First-principles data

r²SCAN+U gives Na2MgNiF6 in No. 14 a separation of the two highest valence bands in the VBM spin channel of 0.00 eV.
GW (G₀W₀@PBEsol) gives Cs2RbAsF6 in No. 225 an optical absorption threshold at 10 per micron of 6.909 eV, a reflectivity at 589 nm of 4.556 %, a refractive index at a wavelength of 589 nm of 1.543, an extinction coefficient at 589 nm of 0.000, a refractive index at a wavelength of 193 nm of 1.829 and an extinction coefficient at 193 nm of 0.000.
r2SCAN predicts that La2RuSi in No. 38 has an elastic modulus c44 of 26.5 GPa, an elastic modulus c55 of 10.2 GPa and an elastic modulus c66 of 25.8 GPa.
r²SCAN+rVV10 with HSE06 band edges gives the point defect Sb_Se in AgGaP2Se6 in No. 163 an unpaired electron number in the q = +1 state of 0.00, an unpaired electron number in the q = 0 state of 1 and an unpaired electron number in the q = -1 state of 0.00.
LDA predicts that Pd3NiGe4 in No. 6 has an electronic DOS in a window of about ±0.4 eV centered on the Fermi energy of 0.308 states/eV per atom.
HSE06 predicts that Ba2MgSbO6 in No. 225 has a size of the largest magnetic moment inside any oxygen atomic sphere of 0.17 Bohr magnetons.
r2SCAN predicts that La3Mg4 in I4/mmm has a width of the photon-energy range with hyperbolic dispersion of 0.00 eV and an average interband dielectric loss factor ε″ over the 800–2500 nm band of 43.
r2SCAN predicts that Y3Rh2Au in No. 123 has a R(450 nm) of 34 %, a R(550 nm) of 43 %, a R(633 nm) of 56 % and a R(650 nm) of 58 %.
r²SCAN+rVV10 predicts that RbLiZrTe3 in No. 11 has a Bader volume averaged over Rb sites of 29.4 Å³, a Bader volume averaged over Li sites of 3.8 Å³, a Bader volume averaged over Zr sites of 15.3 Å³ and a Bader volume averaged over Te sites of 48.3 Å³.
r²SCAN+rVV10 predicts that β-zirconium nitride bromide (600 K) has a median velocity of phonons carrying heat along the best-conducting direction of 2.5 km s⁻¹ and a median phonon scattering time for heat-carrying modes in the direction of best heat conduction of 7.1 ps.
PBEsol gives SrPb2S3 in P-3m1 a harmonic mean of the directional hole effective masses of 0.270 m_e, a Hill-averaged shear modulus GH of 32.06 GPa, a VRH Young's modulus of 81.23 GPa, a c11 of 97.77 GPa and a c12 of 30.83 GPa.
HSE06 predicts that Sm3CoAlS7 in No. 173 (remark: 4f levels left out) has a calculated lowest direct bandgap of 1.96 eV.